DFT results

## monoclinic AlGa$_2$O$_6$Pd$_3$ [C2/m, no. 12]
DFT-PBEsol results
cell volume V: 261.7 Å³
number of atoms in the cell: 24
volume per atom: 10.91 Å³

## rhombohedral B$_2$In$_2$N$_5$Sc [R3m, no. 160]
PET-OMat-S (machine-learned potential) results
cell volume V (hexagonal axes): 349.5 Å³
number of formula units Z: 3

## tetragonal AlBaSi$_2$Zn [I-4m2, no. 119]
r2SCAN+SOC results
cell volume V: 209.3 Å³
number of formula units Z: 2
volume per atom: 20.93 Å³

## Cu4HfTe4 [I-42m]
PET-OMAD-S (machine-learned potential) results
cell volume V (18 atoms): 432.2 Å³

## orthorhombic C$_4$H$_7$AsO$_2$S$_2$ [P2$_1$2$_1$2$_1$, no. 19]
r2SCAN+rVV10 results
cell volume V (64 atoms): 707.8 Å³

## monoclinic AcC$_2$LiN$_4$ [P2$_1$/m, no. 11]
DFT-r2SCAN results
cell volume V (16 atoms): 218.2 Å³

## In4PAs2Sb [Pmm2]
DFT (LDA) results
cell volume V: 226.7 Å³
number of atoms in the cell: 8

## MnGeF8 [C2/m]
r2SCAN+U results
cell volume V (20 atoms): 238.8 Å³
volume per atom: 11.94 Å³

## cubic CoFe$_7$ [Im-3m, no. 229]
MEAM (force field) results
cell volume V (Z = 2): 186.5 Å³

## tetragonal F$_{24}$Mn$_{16}$O$_3$S [I-42m, no. 121]
r2SCAN+U results
cell volume V (88 atoms): 1096 Å³

## Bi3(TeO6)(BO3) [P63]
DFT-PBE results
cell volume V (Z = 2): 409.6 Å³

## rhombohedral Cd$_2$Mg$_2$Te$_7$Zn$_3$ [R3m, no. 160]
SevenNet-0+D3(BJ) (machine-learned potential) results
cell volume V (hexagonal axes, 42 atoms): 1315 Å³

## WMnFeGa [P-43m]
DFT-r2SCAN results
cell volume V: 200.7 Å³
number of formula units Z: 4

## trigonal AlAsGa$_2$Sb$_2$ [P3m1, no. 156]
DFT-r2SCAN results
cell volume V: 162.3 Å³
number of atoms in the cell: 6
volume per atom: 27.05 Å³

## rhombohedral CLiLuO$_6$Si [R3, no. 146]
DFT (LDA) results
cell volume V (hexagonal axes): 322.5 Å³
number of formula units Z: 3
volume per atom: 10.75 Å³

## monoclinic CNb$_2$P$_2$ [C2/m, no. 12]
r2SCAN+D3(BJ) results
cell volume V: 137.6 Å³
number of formula units Z: 2